DFT results

Calculations on PtP2 (C2/c) with DFT (r2SCAN) yield a cell volume V (12 atoms) of 203.3 Å³ and a volume per atom of 16.94 Å³.

Calculations on Na2ZnSe2 (Ibam) with DFT (r2SCAN) yield a volume of the conventional unit cell of 471.8 Å³ and a number of formula units Z of 4.

With DFT (PBE), we obtain for Hg6Se5Te (P3m1) a unit cell volume (12 atoms) of 380.5 Å³.

With DFT (PBEsol), we obtain for TiTa2 (P-3m1) a volume of the unit cell (3 atoms) of 51.89 Å³.

With PET-OMAD-S (machine-learned potential), we obtain for Zn2SeTe (P-4m2) a unit-cell volume of 100.5 Å³, a number of formula units Z of 1 and a volume per atom of 25.13 Å³.

With DFT (r2SCAN), we obtain for Cr2GaC (P63/mmc) a unit cell volume (8 atoms) of 94.88 Å³.

With DFT (r2SCAN), we obtain for LiSiB (F-43m) a volume of the unit cell (Z = 4) of 133.7 Å³.

Calculations on TiSn5In2O2 (I4/mmm) with r2SCAN+D3(BJ) yield a cell volume V of 450.3 Å³, a number of formula units Z of 2 and a volume per atom of 22.51 Å³.

Calculations on LiBiSe3 (R-3c) with MACE-MPA-0 (machine-learned potential) (remark: doubtful: it relaxed to a cell whose proportions differ from the given one's by over 8%) yield a unit cell volume (hexagonal axes, 30 atoms) of 780.1 Å³.

With DFT (r2SCAN), we obtain for PdAgAl4 (P4/mmm) a volume of the unit cell (Z = 1) of 106.9 Å³.

With DFT (r2SCAN), we obtain for CrTiS2 (P63/mmc) a cell volume of 122.2 Å³ and a number of formula units Z of 2.

Calculations on ZrTiSe4 (C2/m) with rVV10 yield a unit cell volume of 291.6 Å³ and a number of atoms in the cell of 12.